Computed values

Np₂YK₃Te₆ (C2/m) by r2SCAN+rVV10 => Np-projected spin moment magnitude from a calculation with spin-orbit coupling 3.71 μ_B
OsScYO₆ (P3̄1c) by r2SCAN => Os-projected spin moment magnitude from a calculation with spin-orbit coupling 0.88 μ_B, net spin moment μS from a spin-orbit calculation 1.90 μB per formula unit
VTlLiI₆ (C2) by r2SCAN+U+rVV10 => V-projected spin moment magnitude from a calculation with spin-orbit coupling 2.04 μ_B
TiCrIr2B2 (P-62m) by r2SCAN => Cr-projected spin moment magnitude from a calculation with spin-orbit coupling 1.89 μ_B, net spin moment μS from a spin-orbit calculation 0.70 μB per formula unit
Li3Sc2NpSe6 (C2/m) by r2SCAN => Np-projected spin moment magnitude from a calculation with spin-orbit coupling 3.52 μ_B
GaIr₆Fe (P4/mmm) by r2SCAN => Fe-projected spin moment magnitude from a calculation with spin-orbit coupling 3.19 μ_B, net spin moment μS from a spin-orbit calculation 3.66 μB per formula unit
Tl2Cu2NpS4 (C2/m) by r2SCAN => Np-projected spin moment magnitude from a calculation with spin-orbit coupling 2.82 μ_B, net spin moment μS from a spin-orbit calculation 2.86 μB per formula unit
Fe₄Ta₅P₄ (I4/m) by r2SCAN => Fe-projected spin moment magnitude from a calculation with spin-orbit coupling 2.18 μ_B
NpU₂Cs₃S₉ (P3̄m1) by r2SCAN+rVV10 => Np-projected spin moment magnitude from a calculation with spin-orbit coupling 2.72 μ_B, net spin moment μS from a spin-orbit calculation 0.92 μB per formula unit
TiTaVIr (F-43m) by r2SCAN => Ti-projected spin moment magnitude from a calculation with spin-orbit coupling 0.23 μ_B, V-projected spin moment magnitude from a calculation with spin-orbit coupling 1.17 μ_B, net spin moment μS from a spin-orbit calculation 0.94 μB per formula unit
CaBi2RuO6 (C2) by r2SCAN => Ru-projected spin moment magnitude from a calculation with spin-orbit coupling 1.09 μ_B
Na3BaEu2BiSb2 (Amm2) by r2SCAN+rVV10 => Eu-projected spin moment magnitude from a calculation with spin-orbit coupling 6.94 μ_B
Pt₁₂Mn₃Si (P4/mmm) by r2SCAN => Mn-projected spin moment magnitude from a calculation with spin-orbit coupling 4.07 μ_B, net spin moment μS from a spin-orbit calculation 13.84 μB per formula unit
MnRhIrAl (F-43m) by r2SCAN => Mn-projected spin moment magnitude from a calculation with spin-orbit coupling 3.80 μ_B, Rh-projected spin moment magnitude from a calculation with spin-orbit coupling 0.21 μ_B
NaUPd6 (P4/mmm) by r2SCAN => U-projected spin moment magnitude from a calculation with spin-orbit coupling 1.44 μ_B, net spin moment μS from a spin-orbit calculation 1.52 μB per formula unit
Fe₂TaB₄ (Immm) by r2SCAN => Fe-projected spin moment magnitude from a calculation with spin-orbit coupling 1.95 μ_B